r2SCAN shifted to the HSE06 gap with spin–orbit coupling run on anti-K2NiF4-type Ba4Bi2O finished: computed absorption onset relative to the band gap = 0.09 eV, optical absorption edge at 10 μm⁻¹ (direct transitions only) = 1.67 eV, coefficient of direct absorption for 589 nm light = 26 per μm, theoretical maximum power conversion efficiency of a 0.5 μm thick solar cell from direct absorption = 15.3 %
r2SCAN shifted to the HSE06 gap run on GdBiO4 (P21/c) finished: computed absorption onset relative to the band gap = 0.19 eV, optical absorption edge at 10 μm⁻¹ (direct transitions only) = 2.91 eV, coefficient of direct absorption for 589 nm light = 0.00 per μm, theoretical maximum power conversion efficiency of a 0.5 μm thick solar cell from direct absorption = 14.1 %
r2SCAN+rVV10 shifted to the HSE06 gap run on Cl3 I1 Pd1 Rb2 (Amm2, orthorhombic) finished: computed absorption onset relative to the band gap = 0.76 eV, optical absorption edge at 10 μm⁻¹ (direct transitions only) = 3.37 eV, coefficient of direct absorption for 589 nm light = 0.00 per μm, theoretical maximum power conversion efficiency of a 0.5 μm thick solar cell from direct absorption = 4.0 %
r2SCAN shifted to the HSE06 gap run on Ag3 Cr3 S8 Ti1 (Cm, monoclinic) finished: computed absorption onset relative to the band gap = 0.09 eV, optical absorption edge at 10 μm⁻¹ (direct transitions only) = 2.07 eV, coefficient of direct absorption for 589 nm light = 12 per μm, theoretical maximum power conversion efficiency of a 0.5 μm thick solar cell from direct absorption = 28.5 %
r2SCAN shifted to the HSE06 gap run on Cr1 La1 O6 Po1 (P-31c, trigonal) finished: computed absorption onset relative to the band gap = 0.12 eV, optical absorption edge at 10 μm⁻¹ (direct transitions only) = 2.30 eV, coefficient of direct absorption for 589 nm light = 0.00 per μm, theoretical maximum power conversion efficiency of a 0.5 μm thick solar cell from direct absorption = 16.1 %
r2SCAN+U shifted to the HSE06 gap run on Ba2 Mo1 Nd1 O6 (C2/m, monoclinic) (remark: 4f levels left out) finished: computed absorption onset relative to the band gap = 1.80 eV, optical absorption edge at 10 μm⁻¹ (direct transitions only) = 3.10 eV, coefficient of direct absorption for 589 nm light = 0.60 per μm, theoretical maximum power conversion efficiency of a 0.5 μm thick solar cell from direct absorption = 13.1 %
r2SCAN+U shifted to the HSE06 gap run on F6 Ti1 Tl3 (Immm, orthorhombic) finished: computed absorption onset relative to the band gap = 3.34 eV, optical absorption edge at 10 μm⁻¹ (direct transitions only) = 5.43 eV, coefficient of direct absorption for 589 nm light = 0.15 per μm, theoretical maximum power conversion efficiency of a 0.5 μm thick solar cell from direct absorption = 9.3 %
r2SCAN+rVV10 shifted to the HSE06 gap run on F3 O4 S1 V1 (Pbcn, orthorhombic) finished: computed absorption onset relative to the band gap = 0.08 eV, optical absorption edge at 10 μm⁻¹ (direct transitions only) = 2.28 eV, coefficient of direct absorption for 589 nm light = 1.2 per μm, theoretical maximum power conversion efficiency of a 0.5 μm thick solar cell from direct absorption = 19.1 %
r2SCAN shifted to the HSE06 gap run on Na1 O2 Pu1 (C2/c, monoclinic) finished: computed absorption onset relative to the band gap = 0.15 eV, optical absorption edge at 10 μm⁻¹ (direct transitions only) = 2.22 eV, coefficient of direct absorption for 589 nm light = 1.9 per μm, theoretical maximum power conversion efficiency of a 0.5 μm thick solar cell from direct absorption = 19.9 %
r2SCAN+U shifted to the HSE06 gap run on Li3 O4 W1 (P-1, triclinic) finished: computed absorption onset relative to the band gap = 0.12 eV, optical absorption edge at 10 μm⁻¹ (direct transitions only) = 2.99 eV, coefficient of direct absorption for 589 nm light = 0.00 per μm, theoretical maximum power conversion efficiency of a 0.5 μm thick solar cell from direct absorption = 16.3 %
r2SCAN shifted to the HSE06 gap run on Cl1 O4 Ru1 Sr1 (P-1, triclinic) finished: computed absorption onset relative to the band gap = 0.07 eV, optical absorption edge at 10 μm⁻¹ (direct transitions only) = 3.15 eV, coefficient of direct absorption for 589 nm light = 1.7 per μm, theoretical maximum power conversion efficiency of a 0.5 μm thick solar cell from direct absorption = 17.9 %
r2SCAN+U shifted to the HSE06 gap run on La3 O12 Ti4 (Pnma, orthorhombic) finished: computed absorption onset relative to the band gap = 0.08 eV, optical absorption edge at 10 μm⁻¹ (direct transitions only) = 0.58 eV, coefficient of direct absorption for 589 nm light = 0.79 per μm, theoretical maximum power conversion efficiency of a 0.5 μm thick solar cell from direct absorption = 8.6 %
r2SCAN shifted to the HSE06 gap run on Cu1 O8 Tc2 Tl1 (C2/m, monoclinic) finished: computed absorption onset relative to the band gap = 0.05 eV, optical absorption edge at 10 μm⁻¹ (direct transitions only) = 1.86 eV, coefficient of direct absorption for 589 nm light = 33 per μm, theoretical maximum power conversion efficiency of a 0.5 μm thick solar cell from direct absorption = 31.0 %
r2SCAN+rVV10 shifted to the HSE06 gap run on Ag2SiSe3 (Cmc21) finished: computed absorption onset relative to the band gap = 0.38 eV, optical absorption edge at 10 μm⁻¹ (direct transitions only) = 2.53 eV, coefficient of direct absorption for 589 nm light = 3.2 per μm, theoretical maximum power conversion efficiency of a 0.5 μm thick solar cell from direct absorption = 19.2 %
r2SCAN+U+rVV10 shifted to the HSE06 gap run on NaHgMnCl6 (C2/c) finished: computed absorption onset relative to the band gap = 0.05 eV, optical absorption edge at 10 μm⁻¹ (direct transitions only) = 2.17 eV, coefficient of direct absorption for 589 nm light = 3.2 per μm, theoretical maximum power conversion efficiency of a 0.5 μm thick solar cell from direct absorption = 19.4 %
r2SCAN shifted to the HSE06 gap run on Cs2 H6 Mg1 Mn1 (P-3m1, trigonal) finished: computed absorption onset relative to the band gap = 0.56 eV, optical absorption edge at 10 μm⁻¹ (direct transitions only) = 3.34 eV, coefficient of direct absorption for 589 nm light = 0.00 per μm, theoretical maximum power conversion efficiency of a 0.5 μm thick solar cell from direct absorption = 3.9 %